crystal & space group & method & remark & energy of mixing ΔE$_{mix}$ (reference states: CsBr$_{2}$ and RbBr$_{2}$, both in space group C2/m) [meV per atom] \\
\hline
ordered Cs$_{0.75}$Rb$_{0.25}$Br$_{2}$ & Cm & Hartree-Fock & doubtful: it includes the strain energy of another functional's geometry & 1.696 \\